Calculations on MgSb2Se4 in C2/m with r2SCAN+SOC yield a spin splitting of the valence band of 0.00 meV, a spin-splitting coefficient αVB of 0.00 eV Å, a spin splitting of the conduction band of 0.00 meV and a spin-splitting strength α in the conduction band of 0.00 eV Å.

Calculations on MgGaSb in Pnma with r2SCAN meta-GGA yield an absorption cross section per particle volume (C_abs/V) for a small sphere immersed in water, 400 to 700 nm of 7.1 μm²/μm³ and an absorption cross section per particle volume (C_abs/V) for a small sphere immersed in water, 700 to 1350 nm of 1.2 μm²/μm³.

With r2SCAN meta-GGA, we obtain for Ti2Ir2Sn in P4/mbm an average volume per atom of 17 Å³/atom.

With r2SCAN meta-GGA, we obtain for TaWCuAl5 in Pmm2 a formation energy from the elements of -0.2 eV atom⁻¹.

With r2SCAN with HSE06 band edges, we obtain for a bismuth interstitial in tetragonal scheelite BiVO4 in I41/a (growth conditions giving the lowest defect formation energy) an E_f(q = +3, EF = E_VBM) of -2.87 eV and an E_f(q = +2, EF = E_VBM) of -0.31 eV.

Calculations on YBiSe3 in R3m with r2SCAN+rVV10 yield an average on-site force constant of Y of 127 N/m, an average on-site force constant of Bi of 96 N/m and an average on-site force constant of Se of 87 N/m.

With HSE06 hybrid DFT, we obtain for HfRuGe in Pnma ((100) biaxial strain, ε∥ = +1%, ε⊥ = 0) a density of electronic states g(E) within roughly 0.4 eV on either side of the Fermi level of 0.176 states/eV per atom.

Calculations on Ni2Se3S in C2/m (C2/m-ordered, unlike-pair fraction 29%) with r2SCAN+D3(BJ) yield a calculated density of 6.229 g/cc, a mean nearest-neighbour (NN) spacing of 2.330 Å, a lattice parameter along the a axis of 11.50 Å, a lattice parameter b of 3.495 Å, a length of lattice vector c of 11.43 Å and a lattice angle β of the conventional cell of 116.3 °.

With r2SCAN+rVV10, we obtain for NbSn4S8Se2 in P3m1 a formation energy from the elements of -0.6 eV atom⁻¹.

With r2SCAN+rVV10, we obtain for Li2SrCaBr6 in R3 an average volume of lithium atoms by Bader partitioning of 4.0 Å3, an average volume of strontium atoms by Bader partitioning of 19.8 Å3, an average volume of calcium atoms by Bader partitioning of 14.1 Å3 and an average volume of bromine atoms by Bader partitioning of 40.1 Å3.

With HSE06 hybrid DFT, we obtain for Na2CaVCl6 in R3 a calculated Eg of 4.4 eV.

Calculations on KNa2PrCl6 in R3 with r2SCAN+rVV10 yield a hole effective mass in the ab plane of 15 m₀ and an effective mass of holes in the c direction of 27 m₀.